Simulation summary

## In2AlGaN3As (Cm)
PBEsol results
remark: doubtful: the cell and its end members may not have kept one structure
energy of mixing from In2Ga2N3As and In2Al2N3As in the Cm structure: 1.263 meV/atom